DFT results

Ru$_2$VO$_5$ (Pmn2$_1$) / r2SCAN+U / conventional cell volume (80 atoms): 837.6 Å³ / volume per atom: 10.47 Å³
LuScP2 (R-3m) / MACE-MPA-0 (machine-learned potential) / conventional cell volume (hexagonal axes, Z = 3): 237.9 Å³
zinc-blende gallium(III) nitride / AM05 / conventional cell volume (Z = 4): 92.05 Å³ / volume per atom: 11.51 Å³
EuNiCu (Imma) / r2SCAN / conventional cell volume: 198.0 Å³ / number of formula units Z: 4 / volume per atom: 16.50 Å³